Simulation summary

Q: What does r2SCAN + spin-orbit coupling give for Ba2CrTaO6 [Fm-3m]?
A: The mL(Cr) with spins along the c direction is -0.035 Bohr magnetons and the local orbital moment on Cr for spin quantisation along the a axis is -0.035 Bohr magnetons.

Q: What does r2SCAN + spin-orbit coupling give for Hf3Co7Ni2 [R-3m]?
A: The mL(Ni) with spins along the c direction is 0.014 Bohr magnetons and the local orbital moment on Ni for spin quantisation along the a axis is 0.002 Bohr magnetons.

Q: What does r2SCAN + spin-orbit coupling give for ScVGe [I4/mmm]?
A: The mL(V) with spins along the c direction is -0.025 Bohr magnetons and the local orbital moment on V for spin quantisation along the a axis is -0.021 Bohr magnetons.

Task: estimate the r2SCAN + spin-orbit coupling result for TiMn [Pm-3m].
Answer: mL(Ti) with spins along the c direction -0.008 Bohr magnetons and local orbital moment on Ti for spin quantisation along the a axis -0.008 Bohr magnetons

Q: What does r2SCAN + spin-orbit coupling give for Co2NiPd6 [C2/m]?
A: The μ_orb of Co (spins ∥ b) is 0.075 Bohr magnetons and the μ_orb of Ni (spins ∥ b) is 0.066 Bohr magnetons.

Task: estimate the r2SCAN + spin-orbit coupling result for ZrV2Mn3 [P4/mmm].
Answer: mL(V) with spins along the c direction -0.022 Bohr magnetons and local orbital moment on V for spin quantisation along the a axis -0.023 Bohr magnetons

Q: What does r2SCAN + spin-orbit coupling give for Sr3MnHf2O9 [P-3m1]?
A: The local orbital moment on Mn for spin quantisation along the a axis is -0.023 Bohr magnetons.

Task: estimate the r2SCAN + spin-orbit coupling result for V6AlGe [Pm-3].
Answer: local orbital moment on V for spin quantisation along the a axis -0.006 Bohr magnetons

Task: estimate the r2SCAN + spin-orbit coupling result for VNiRuGe [I-4m2].
Answer: mL(V) with spins along the c direction 0.003 Bohr magnetons, mL(Ni) with spins along the c direction 0.020 Bohr magnetons, mL(Ru) with spins along the c direction 0.005 Bohr magnetons, local orbital moment on V for spin quantisation along the a axis -0.006 Bohr magnetons, local orbital moment on Ni for spin quantisation along the a axis 0.013 Bohr magnetons and local orbital moment on Ru for spin quantisation along the a axis 0.006 Bohr magnetons

Task: estimate the r2SCAN + spin-orbit coupling result for NbCo4Zn [F-43m].
Answer: local orbital moment on Nb for spin quantisation along the a axis -0.015 Bohr magnetons and local orbital moment on Co for spin quantisation along the a axis 0.071 Bohr magnetons

Task: estimate the r2SCAN + spin-orbit coupling result for ZrMn4P2 [P42/mnm].
Answer: mL(Zr) with spins along the c direction -0.001 Bohr magnetons and local orbital moment on Zr for spin quantisation along the a axis -0.002 Bohr magnetons